At the r2SCAN meta-GGA level, radium iridium fluoride (RaIrF6) (R-3) shows an electron DOS effective mass of 17 m_e, a N_c at 300 K of 1.8e+21 cm^-3, an E(next same-spin CB) − E(lowest CB) of 2.84 eV, an energy separation to the opposite-spin conduction band minimum of 2.55 eV, a hole effective mass m_h* of 20 m_e and a m_dh* of 17 m_e.